Computed values

crystal & space group & theory & result \\
\hline
AlC$_{2}$Nb$_{4}$ & P6$_{3}$/mmc & r2SCAN meta-GGA & conventional cell volume 201.0 Å³; number of atoms in the cell 14; volume per atom 14.36 Å³ \\
B$_{4}$Re$_{5}$V$_{3}$ & Pm & r2SCAN meta-GGA & unit cell volume 132.7 Å³; number of formula units Z 1 \\